formula, space group, method, remark, result, expt.
monoclinic MnHfF6, "C2/m, no. 12", r²SCAN+U+rVV10, -, ΔE_hull 86 meV atom⁻¹; volumetric mass density 5.28 g cm⁻³; E_form (SOC) -3.576 eV/atom, "MnHfF6 (Fm-3m): density = 4.25 g/cm³ (X-ray density, X-ray powder diffraction)"
Li2PbCeCl8, P-1, r²SCAN+rVV10, -, ΔE_hull 61 meV atom⁻¹; crystal binding energy relative to isolated atoms 3.74 eV/atom; volumetric mass density 3.31 g cm⁻³; E_form (SOC) -1.946 eV/atom, -
cubic Tm2HgSe4, "Fd-3m, no. 227", r²SCAN+rVV10, 4f levels left out, ΔE_hull 18 meV atom⁻¹; volumetric mass density 7.34 g cm⁻³; E_form (SOC) -1.608 eV/atom, -
monoclinic LiAl(SO4)2, "C2/m, no. 12", r2SCAN, -, ΔE_hull 18 meV atom⁻¹; crystal binding energy relative to isolated atoms 4.82 eV/atom; volumetric mass density 2.90 g cm⁻³, -
CuNi2TeO6, P1, r²SCAN+U, -, ΔE_hull 26 meV atom⁻¹; volumetric mass density 6.37 g cm⁻³; E_form (SOC) -1.133 eV/atom, -
tetragonal Ag5ClF4, "I4/m, no. 87", r2SCAN, -, ΔE_hull 7 meV atom⁻¹; crystal binding energy relative to isolated atoms 2.97 eV/atom; volumetric mass density 6.79 g cm⁻³, -
Tl2ZnGeCl6, R-3, r²SCAN+rVV10, -, ΔE_hull 45 meV atom⁻¹; crystal binding energy relative to isolated atoms 3.02 eV/atom; volumetric mass density 5.02 g cm⁻³; E_form (SOC) -1.146 eV/atom, -
orthorhombic FrK4I5, "Immm, no. 71", r²SCAN+rVV10, -, ΔE_hull 31 meV atom⁻¹; volumetric mass density 3.61 g cm⁻³; E_form (SOC) -1.660 eV/atom, -
orthorhombic Sr2YCo2GaO7, "Ima2, no. 46", r²SCAN+U, -, ΔE_hull 27 meV atom⁻¹; volumetric mass density 5.40 g cm⁻³, -
cubic Pb2NdAl3O8, "Pn-3m, no. 224", r2SCAN, 4f levels left out, ΔE_hull 16 meV atom⁻¹; volumetric mass density 5.86 g cm⁻³; E_form (SOC) -2.766 eV/atom, -
monoclinic Li2MnCrO4, "C2/c, no. 15", r²SCAN+U, -, ΔE_hull 18 meV atom⁻¹; volumetric mass density 4.29 g cm⁻³, -
tetragonal PH4Cl, "P4/nmm, no. 129", r²SCAN+rVV10, -, ΔE_hull 0.0 meV atom⁻¹; crystal binding energy relative to isolated atoms 2.69 eV/atom; volumetric mass density 1.72 g cm⁻³, -